Ba3Ir2O9 (R-3c, rhombohedral) | DFT (r2SCAN) | conventional cell volume (hexagonal axes): 1226 Å³ | number of formula units Z: 6